Calculated properties

Within PBEsol+DMFT at 600 K with a fixed double counting, paramagnetic, orthorhombic Co-Ni compound CoNi$_2$ (Pnma, orthorhombic) (double counting: fixed, kelvin: 600) is found to have a paramagnet's gap by DMFT of 0.0 eV, a mass enhancement by DMFT of 2.40, an electronic heat capacity coefficient γ by DMFT, per formula unit of 67.3 mJ/(mol K²), a paramagnet's largest lasting local moment along one axis by DMFT of 1.10 μB and a largest instantaneous local moment along one axis by DMFT of 1.71 μB.
Within r2SCAN+U+rVV10, Li3Tl3MnCl8 (R-3m) is found to have an electron density of states mass of 0.43 m_e, an effective density of conduction states at 300 K of 7.2e+18 per cm³, a distance to the next conduction band of its spin of 0.76 eV, a hole mass of 2.3 m_e, a hole density of states mass of 5.0 m_e and an effective density of valence states at 300 K of 2.8e+20 per cm³.